Simulation summary

Formula & Space group & System & Functional & Remark & E$_a$(H$_2$(g) dissociative adsorption, r2SCAN) [eV] & H$_2$ dissociation barrier relative to the adsorbed molecule at the r2SCAN level [eV] & r2SCAN TS energy for H$_2$ dissociation relative to the gas-phase molecule and clean surface [eV] & r2SCAN final-state (FS) energy of H$_2$ split into neighbouring adsorbates [eV] \\
\hline
Nb$_3$Ag$_2$S$_6$ & Cmc2$_1$, No. 36 & (001) slab & DFT-r2SCAN & on the first side of (001), nearest to Ag & 0.67 & 0.93 & 0.67 & 0.59 \\